DFT results

| Compound | Symmetry | Theory | Calculated lowest direct bandgap [eV] |
|---|---|---|---|
| CdF₆PdRb | Imma, No. 74 | HSE06 | 3.10 |